Simulation summary

r2SCAN+rVV10 predicts that C13H15N3O2S (P-1) has a heat of formation of -0.16 eV/atom.
HSE06 predicts that As1 In1 Rb1 (C2/m) (remark: doubtful: it includes the strain energy of another functional's geometry) has a heat of formation of -0.50 eV/atom.
r²SCAN gives Ta2Fe3Ga (P63/mmc) a heat of formation of -0.21 eV/atom.
r²SCAN predicts that Ca3 Cs2 F8 (C2/m) has a heat of formation of -3.77 eV/atom.
r2SCAN+rVV10 gives Al1 Co2 Ti2 (Immm) a heat of formation of -0.37 eV/atom.
r2SCAN+U gives O6 Sn1 V2 (C2/m) a heat of formation of -2.25 eV/atom.
PET-MAD-S 1.6 (machine-learned potential) gives Br1 I4 In4 Tl1 (Immm) a heat of formation of -0.71 eV/atom.
r²SCAN predicts that Ba3Cu3Sc3InO12 (I222) has a heat of formation of -2.56 eV/atom.
r²SCAN gives Fe1 In1 Rh2 (P4/mmm) a heat of formation of -0.33 eV/atom.
PET-OMAD-S (machine-learned potential) predicts that Hf1 N5 Zr5 (C2/m) has a heat of formation of -1.85 eV/atom.
r2SCAN+rVV10 gives Cr1 Ga2 Sc1 Se6 (P21/m) a heat of formation of -1.05 eV/atom.
GGA-PBEsol predicts that Cd1 Pb1 Rb2 Te4 (P4/nbm) has a heat of formation of -0.53 eV/atom.
r²SCAN predicts that Pt1 Ru1 Ti1 (Cm) has a heat of formation of -0.73 eV/atom.
r²SCAN predicts that Cr2 Mn3 Ti1 (P4/mmm) has a heat of formation of -0.05 eV/atom.
r2SCAN+rVV10 gives Cr1 Ta2 (I4/mmm) a heat of formation of 0.06 eV/atom.
HSE06 predicts that C6 Cs2 N6 Os1 Zn1 (Fm-3m) has a heat of formation of -0.23 eV/atom.
r²SCAN predicts that As4 Ge2 Hg1 In2 Si3 (Cc) has a heat of formation of -0.08 eV/atom.
MACE-MPA-0 (machine-learned potential) gives Ge1 Si7 Sn2 (R3m) a heat of formation of 0.11 eV/atom.
HSE06 gives Ge5 Te6 (R-3m) a heat of formation of -0.03 eV/atom.
LDA gives Ca2 H6 Mg1 (P-3m1) a heat of formation of -0.58 eV/atom.
r2SCAN+U gives As2 Cd2 Cu1 O8 (P-1) a heat of formation of -1.42 eV/atom.
r²SCAN predicts that Cu1 S1 Sb1 (Pnma) has a heat of formation of -0.20 eV/atom.
r²SCAN gives Co1 Se4 Zr2 (C2/m) a heat of formation of -1.27 eV/atom.
r²SCAN gives Mn1 Sb2 Ti4 (I4/mcm) a heat of formation of -0.46 eV/atom.
SevenNet-l3i5 (machine-learned potential) predicts that B2 Fe3 Pt1 (Fmm2) has a heat of formation of -0.24 eV/atom.
B3LYP gives Bi2 O6 Sr1 (P-31m) a heat of formation of -1.36 eV/atom.
r²SCAN predicts that Hf2 N3 Rb1 (P-3m1) has a heat of formation of -1.57 eV/atom.
r²SCAN gives marcasite-type ruthenium diphosphide a heat of formation of -0.69 eV/atom.
GGA-PBEsol gives Cl6 In2 Na1 Y1 (R3) a heat of formation of -1.64 eV/atom.
r2SCAN+rVV10 predicts that Ba1 Pt2 (Fd-3m) has a heat of formation of -0.86 eV/atom.
PET-OMAD-S (machine-learned potential) predicts that Ag3 V2 Zn1 (P4/mmm) (remark: not the ground state) has a heat of formation of 0.26 eV/atom.
r²SCAN predicts that Au2 Ca1 Hf1 O4 (C2/c) has a heat of formation of -2.26 eV/atom.